DFT results

We ran DFT (LDA) on CuO in P42/mmc and found that its unit cell volume (Z = 2) is 41.06 Å³ and its volume per atom is 10.27 Å³.

When monazite-type SrCrO4 is calculated with B3LYP, the unit cell volume (24 atoms) is 359.0 Å³.

When orthorhombic Fe3B in Pnma is calculated with DFT-r2SCAN, the unit cell volume (Z = 4) is 159.2 Å³.

When Hg3Cl2 in C2/m, monoclinic is calculated with r²SCAN+rVV10, the unit cell volume is 263.9 Å³ and the number of formula units Z is 2.

When GeBrI in P3m1, trigonal is calculated with optB88-vdW, the unit cell volume (Z = 1) is 100.4 Å³ and the volume per atom is 33.47 Å³.

We ran DFT (LDA) on PbSnSeTe in P4/mmm, tetragonal and found that its unit cell volume (4 atoms) is 116.2 Å³.

When PbCdSe2 in P-6m2, hexagonal is calculated with DFT (LDA), the unit cell volume is 251.2 Å³, the number of atoms in the cell is 8 and the volume per atom is 31.40 Å³.

We ran MACE-MPA-0 (machine-learned potential) on MgAgAs-type LuNiSb and found that its unit cell volume is 244.9 Å³ and its number of formula units Z is 4.

We ran rVV10 on GeZrN2 in R-3m, rhombohedral and found that its unit cell volume (hexagonal axes, 12 atoms) is 161.4 Å³.

When NbWAl in P-6m2 is calculated with MACE-MPA-0 (machine-learned potential), the unit cell volume is 49.76 Å³ and the number of atoms in the cell is 3.

When InGaPSb in P3m1, trigonal is calculated with PET-OMat-S (machine-learned potential), the unit cell volume is 112.7 Å³ and the number of formula units Z is 1.

When C8N2F4 in P212121 is calculated with r²SCAN+rVV10, the unit cell volume is 701.7 Å³, the number of formula units Z is 4 and the volume per atom is 12.53 Å³.